Calculated properties

formula	space group	case	functional	result
monoclinic PbRuO3	P2_1/m	-	WC	computed bandgap 0.49 eV
orthorhombic CuMoTeO6	P2_12_12	-	r²SCAN+rVV10	exfoliation energy per unit area 31.8 meV Å⁻²; exfoliation energy per atom 47 meV atom⁻¹; single-layer ionisation potential 7.02 eV
BaSrAl4S4Se4	C222	at 4 GPa	DFT-r2SCAN	lowest zone-center optical phonon frequency (negative if imaginary) 31.26 cm^-1; one-third of the trace of the high-frequency dielectric tensor 4.765; directionally averaged long-wavelength refractive index 2.183
ML antimonene/Ti3C2Cl2	-	-	r²SCAN+rVV10	unrelaxed interfacial cleavage energy 0.199 J/m2; sheet-to-surface distance 3.652 Å; contact work function 4.524 eV; shift of the vacuum level caused by the 2D overlayer 0.080 eV